DFT results

GGA-PBEsol run on ordered Mg₀.₂₅Cd₀.₂₅Zn₀.₅O [Cmmm] (remark: doubtful) finished: lowest q = 0 optical phonon frequency ν_opt (minus sign if imaginary) = -80.83 1/cm, average high-frequency dielectric constant = 5.229, long-wavelength refractive index n_∞ averaged over polarisation directions = 2.287
HSE run on IrTi₃Zr₂ [R-3m] finished: lowest q = 0 optical phonon frequency ν_opt (minus sign if imaginary) = 104.8 1/cm
GGA-PBEsol run on CaLiPb [I4/mmm] finished: lowest q = 0 optical phonon frequency ν_opt (minus sign if imaginary) = 40.29 1/cm
GGA-PBEsol run on La₃N₃Zn [P4/mmm] finished: lowest q = 0 optical phonon frequency ν_opt (minus sign if imaginary) = 94.06 1/cm
r²SCAN run on Cu₂MgSeSiTe₃ [Cm], +2.25% equibiaxial strain in (001), other strain components zero finished: lowest q = 0 optical phonon frequency ν_opt (minus sign if imaginary) = 56.12 1/cm
r²SCAN run on CuGa₃In₂O₆ [C2/m], biaxially strained by -1.5% in the (001) plane finished: lowest q = 0 optical phonon frequency ν_opt (minus sign if imaginary) = 49.56 1/cm
rVV10 run on BiI₂PS₂ [Pm] finished: lowest q = 0 optical phonon frequency ν_opt (minus sign if imaginary) = -221.7 1/cm
HSE06+D3(BJ) run on BF₄H₃O [P-1], at 3 GPa finished: lowest q = 0 optical phonon frequency ν_opt (minus sign if imaginary) = 89.02 1/cm